DFT results

Calculations on Ni2CuSn in I-4m2, no. 119 with BEEF-vdW yield a volume of the conventional unit cell of 109.5 Å³ and a number of formula units Z of 2.
Calculations on GaSn2TaO6 in R3, no. 146 with r2SCAN meta-GGA yield a unit cell volume (hexagonal axes) of 498.0 Å³ and a number of atoms in the cell of 30.
With DFT (PBE), we obtain for TiSi2O6 in C2, no. 5 a cell volume V of 275.7 Å³ and a number of atoms in the cell of 18.
Calculations on TaOTe in Pmn2_1, no. 31 with DFT (PBE) yield a cell volume V of 110.2 Å³ and a number of formula units Z of 2.
Calculations on Ca3CuGa3Sn2 in P-62m, no. 189 with DFT (PBEsol) yield a conventional cell volume (9 atoms) of 198.8 Å³.
With r2SCAN+rVV10, we obtain for ZrCuGe2 in P4/nmm, no. 129 a unit-cell volume (8 atoms) of 130.6 Å³ and a volume per atom of 16.33 Å³.
With DFT-LDA, we obtain for 1T-SiTe2 in P-3m1 a cell volume of 78.57 Å³, a number of formula units Z of 1 and a volume per atom of 26.19 Å³.
With PET-OMat-S (machine-learned potential), we obtain for HfTi2N in Cmmm, no. 65 a cell volume V of 119.2 Å³, a number of atoms in the cell of 8 and a volume per atom of 14.90 Å³.